{"formula": "Ag3VO4", "sg": "C2/c", "xc": "r²SCAN+rVV10", "ρ [g/cm³]": 6.46, "ΔE vs. competing phases [meV atom⁻¹]": -38, "E_coh [eV atom⁻¹]": 4.50}
{"formula": "monoclinic LaN₂", "sg": "C2/c, monoclinic", "xc": "rev-vdW-DF2", "ρ [g/cm³]": 6.39, "ΔE vs. competing phases [meV atom⁻¹]": -71, "electronic density of states at the Fermi level N(EF) [per eV per atom]": 0.52}
{"formula": "orthorhombic Au₃LaO₆", "sg": "Pmmn, orthorhombic", "xc": "r²SCAN", "ρ [g/cm³]": 8.99, "E_coh [eV atom⁻¹]": 4.26}
{"formula": "monoclinic SnCdAg₂Se₂S₂", "sg": "Pc, monoclinic", "xc": "r²SCAN+rVV10", "ρ [g/cm³]": 5.38, "ΔE vs. competing phases [meV atom⁻¹]": 13, "E_coh [eV atom⁻¹]": 3.25}
{"formula": "cubic Ru₃HfC", "sg": "Pm-3m, cubic", "case": "+1.6% (110) biaxial strain", "xc": "r²SCAN", "ρ [g/cm³]": 12.00, "average distance from each atom to its closest neighbor [Å]": 2.202, "shortest bond length from Hf to its first coordination sphere [Å]": 2.841, "longest Hf bond length in the first coordination shell [Å]": 2.916, "relative change in the (110) interplanar spacing [%]": -1.022}
{"formula": "monoclinic Y₂SSe₂", "sg": "C2/m, monoclinic", "xc": "r²SCAN", "ρ [g/cm³]": 4.395, "average distance from each atom to its closest neighbor [Å]": 2.781, "lattice parameter a [Å]": 6.957, "b-axis lattice constant [Å]": 12.20, "cell length c [Å]": 6.859, "conventional unit cell angle β [deg]": 107.2}
{"formula": "amorphous Hf88Zr12 oxide", "xc": "r²SCAN+rVV10", "remark": "a learned potential made the glass", "mass density [g/cm³]": 9.065, "E [GPa]": 150.869, "average cation coordination number": 6.455, "avg. bond length [Å]": 2.112, "energy of formation ΔEf [eV atom⁻¹]": -3.721}
{"formula": "kyanite (Al₂SiO₅)", "xc": "r²SCAN", "ρ [g/cm³]": 3.67, "ΔE vs. competing phases [meV atom⁻¹]": -6, "E_coh [eV atom⁻¹]": 6.46, "experiment": "density = 3.6 g/cm³ (kyanite, specific gravity)"}
{"formula": "amorphous Al42Si36Y15Ti7 oxynitride with 31% N", "xc": "a learned potential", "mass density [g/cm³]": 3.317, "atomic density [atoms/nm³]": 81.405, "average cation coordination number": 4.577}
{"formula": "tetragonal Pd₅Co₄", "sg": "I4/mmm, tetragonal", "xc": "r²SCAN", "ρ [g/cm³]": 10.66, "ΔE vs. competing phases [meV atom⁻¹]": 40, "E_coh [eV atom⁻¹]": 4.36, "electronic density of states at the Fermi level N(EF) [per eV per atom]": 0.72}
{"formula": "amorphous SiLaOxNy (Si:La = 67:33, O:N = 80:20)", "xc": "a learned potential", "mass density [g/cm³]": 3.996, "atomic density [atoms/nm³]": 70.786, "average cation coordination number": 5.035}
{"formula": "Ni2FeGe", "sg": "Fm-3m", "xc": "r²SCAN", "ρ [g/cm³]": 8.77, "ΔE vs. competing phases [meV atom⁻¹]": 59, "E_coh [eV atom⁻¹]": 4.61, "electronic density of states at the Fermi level N(EF) [per eV per atom]": 0.43}
{"formula": "hexagonal InNbHfC", "sg": "P6₃mc, hexagonal", "xc": "r²SCAN", "ρ [g/cm³]": 9.99, "ΔE vs. competing phases [meV atom⁻¹]": 2, "E_coh [eV atom⁻¹]": 6.38, "electronic density of states at the Fermi level N(EF) [per eV per atom]": 0.28}
{"formula": "orthorhombic Pd₂NiY₇", "sg": "Cmc2₁, orthorhombic", "xc": "r²SCAN", "ρ [g/cm³]": 5.59, "ΔE vs. competing phases [meV atom⁻¹]": 12, "E_coh [eV atom⁻¹]": 4.62, "electronic density of states at the Fermi level N(EF) [per eV per atom]": 1.13}
{"formula": "amorphous Si₀.₅Ge₀.₂₂Ti₀.₂₂Ba₀.₀₆O₁.₉₄", "xc": "r²SCAN+rVV10", "remark": "a learned potential made the glass", "mass density [g/cm³]": 3.025, "E [GPa]": 56.657, "average cation coordination number": 4.412, "avg. bond length [Å]": 1.836, "energy of formation ΔEf [eV atom⁻¹]": -2.771}
{"formula": "Ti3Nb2Mn5", "sg": "Cm", "xc": "r²SCAN", "ρ [g/cm³]": 6.72, "E_coh [eV atom⁻¹]": 4.38, "electronic density of states at the Fermi level N(EF) [per eV per atom]": 0.78}
{"formula": "monoclinic MnSe₃O₉", "sg": "Cc, monoclinic", "xc": "r²SCAN+U", "ρ [g/cm³]": 3.53}
{"formula": "amorphous Ta₀.₈₅Si₀.₁₅O₂.₄₂₅", "xc": "r²SCAN+rVV10", "remark": "a learned potential made the glass", "mass density [g/cm³]": 6.833, "E [GPa]": 89.586, "average cation coordination number": 5.322, "avg. bond length [Å]": 1.911, "energy of formation ΔEf [eV atom⁻¹]": -3.009}
{"formula": "TlZnSbBr6", "sg": "P312", "xc": "GGA-PBEsol", "ρ [g/cm³]": 4.831, "average distance from each atom to its closest neighbor [Å]": 2.703, "lattice parameter a [Å]": 6.971, "cell length c [Å]": 7.113, "average of the 6 shortest interatomic distances from the Zn site [Å]": 2.610}
{"formula": "rhombohedral NbS₂ (niobium disulfide)", "sg": "R-3m, rhombohedral", "xc": "rev-vdW-DF2", "ρ [g/cm³]": 4.50, "ΔE vs. competing phases [meV atom⁻¹]": 41, "electronic density of states at the Fermi level N(EF) [per eV per atom]": 0.61, "experiment": "NbS2 (phase not stated): density = 4.4 g/cm³"}
{"formula": "monoclinic Tb₄Nd₂O₉", "sg": "C2/m, monoclinic", "xc": "r²SCAN", "ρ [g/cm³]": 8.09}
{"formula": "amorphous AlSiScOxNy (Al:Si:Sc = 45:44:11, O:N = 70:30)", "xc": "a learned potential", "mass density [g/cm³]": 2.908, "atomic density [atoms/nm³]": 83.268, "average cation coordination number": 4.317}
{"formula": "monoclinic BeZn₂Se₃", "sg": "Cc, monoclinic", "xc": "r²SCAN+rVV10", "ρ [g/cm³]": 5.08, "ΔE vs. competing phases [meV atom⁻¹]": 10, "E_coh [eV atom⁻¹]": 3.41}
{"formula": "ZrCu2Al5", "sg": "I4/mmm", "xc": "r²SCAN", "ρ [g/cm³]": 4.88, "ΔE vs. competing phases [meV atom⁻¹]": 19, "E_coh [eV atom⁻¹]": 4.30, "electronic density of states at the Fermi level N(EF) [per eV per atom]": 0.24}
{"formula": "tetragonal ZnIrY₂", "sg": "P4/mmm, tetragonal", "xc": "r²SCAN", "ρ [g/cm³]": 8.501, "average distance from each atom to its closest neighbor [Å]": 2.995, "lattice parameter a [Å]": 3.498, "cell length c [Å]": 6.953, "average of the 8 shortest interatomic distances from the Ir site [Å]": 2.967}
{"formula": "amorphous B₀.₅₉Li₀.₂₅Y₀.₁₆O₁.₂₅", "xc": "r²SCAN+rVV10", "remark": "a learned potential made the glass", "mass density [g/cm³]": 2.922, "E [GPa]": 71.761, "average cation coordination number": 4.053, "avg. bond length [Å]": 1.811, "energy of formation ΔEf [eV atom⁻¹]": -2.792}
{"formula": "Sr2Mn2ZnAs2O2", "sg": "I4/mmm", "xc": "r²SCAN", "ρ [g/cm³]": 5.54, "ΔE vs. competing phases [meV atom⁻¹]": 39, "E_coh [eV atom⁻¹]": 4.13}
{"formula": "InZr₂C MAX phase", "xc": "r²SCAN", "ρ [g/cm³]": 6.98, "ΔE vs. competing phases [meV atom⁻¹]": -37, "E_coh [eV atom⁻¹]": 6.17, "electronic density of states at the Fermi level N(EF) [per eV per atom]": 0.26, "experiment": "density = 7.1 g/cm³ (theoretical density from lattice parameters)"}
{"formula": "amorphous Si46Ge29Al13B12 oxide", "xc": "r²SCAN+rVV10", "remark": "a learned potential made the glass", "mass density [g/cm³]": 2.76}
{"formula": "Na3Pd4Ge4", "sg": "I-43m", "xc": "r²SCAN", "ρ [g/cm³]": 5.85, "ΔE vs. competing phases [meV atom⁻¹]": 20, "E_coh [eV atom⁻¹]": 3.60, "electronic density of states at the Fermi level N(EF) [per eV per atom]": 0.31}
{"formula": "orthorhombic ZnAuTi₂Sb₃", "sg": "Aem2, orthorhombic", "xc": "r²SCAN+rVV10", "ρ [g/cm³]": 8.56, "ΔE vs. competing phases [meV atom⁻¹]": 53, "E_coh [eV atom⁻¹]": 3.76, "electronic density of states at the Fermi level N(EF) [per eV per atom]": 0.18}
{"formula": "Ba3V2O8", "sg": "R-3m", "xc": "r²SCAN", "ρ [g/cm³]": 5.16, "ΔE vs. competing phases [meV atom⁻¹]": -141, "E_coh [eV atom⁻¹]": 6.07, "experiment": "density = 5.14 g/cm³ (hexagonal, 298 K)"}